Compound & Symmetry & System & lab value & Functional & Remark & Result \\
\hline
B3 aluminium phosphide & - & +1% uniaxial strain along [111] & unstrained AlP (cubic, F-43m): a = 5.463 Å, density = 2.4 g/cm³ (300 K) & DFT (PBEsol) & - & lattice constant a 5.479 Å; mass per unit volume 2.340 g/cm³; average nearest-neighbor distance 2.370 Å; minimum distance from Al to its nearest neighbors 2.370 Å; longest center-to-vertex distance in the Al coordination polyhedron 2.380 Å; avg. transverse strain ε$_{T}$ -0.214 % \\
RuMoSi & Pnma & - & - & r2SCAN meta-GGA & - & shear modulus 85 GPa; Young's modulus (Y) 230 GPa \\
Be$_{5}$LiH$_{11}$ & P2$_{1}$/c & - & - & r2SCAN meta-GGA & - & magnetization M 0.00 μ_B/atom \\
B$_{2}$PSb & P$\bar{4}$m2 & at 6 GPa & - & DFT (PBEsol) & - & wavenumber of the lowest-lying optical phonon at the Brillouin zone centre (negative if imaginary) 197.6 cm^-1; mean κ$_{lat}$ (T = 300 K) 234.7 W/(m K); lattice thermal conductivity κ$_{⊥}$ (normal to c) at 300 K 269.1 W/(m K); κ$_{L}$ along the c axis at 300 K 165.7 W/(m K); mean κ$_{lat}$ of the monoisotopic crystal at T = 300 K 310.0 W/(m K) \\
γ-sodium metaaluminate & - & - & - & DFT (PBEsol) & - & static k value 6.3 \\
AuBa$_{3}$ & P6$_{3}$/mcm & - & - & DFT (PBEsol) & - & theoretical bandgap 0.00 eV \\
SmOs2B2 & Fddd & - & - & r2SCAN meta-GGA & 4f levels left out & theoretical bandgap 0.00 eV \\
10 nm film of Ga$_{17}$In$_{19}$N$_{36}$ doped with strontium & - & - & - & HSE06 multiphonon and radiative capture coefficients in Shockley-Read-Hall statistics & - & base-10 logarithm of the SRH lifetime τ$_{SRH}$ -9.05 s \\
BaGe$_{2}$Te$_{2}$ & P$\bar{3}$m1 & - & - & r²SCAN+rVV10 & - & mass per unit volume 4.99 g/cm³; cohesion energy 3.66 eV/atom; electronic density of states at the Fermi level N(E$_{F}$) 0.154 per eV per atom \\
Nb$_{2}$Tl$_{4}$O$_{7}$ & P$\bar{3}$m1 & - & - & r²SCAN, averaged at 300 K & - & mean hole effective mass m$_{h}$* 0.73 m_e \\
rock-salt KBr & Fm-3m & at 1.5 GPa & KBr (Fm-3m) at ambient pressure: band gap = 7.4 eV & GW (G₀W₀@LDA) & - & theoretical bandgap 7.19 eV \\
Mn$_{3}$CoTe$_{4}$ & I$\bar{4}$2m & - & - & r²SCAN+rVV10 & - & mass per unit volume 5.45 g/cm³; energy above the lowest-energy combination of other phases 74 meV atom⁻¹; cohesion energy 3.56 eV/atom \\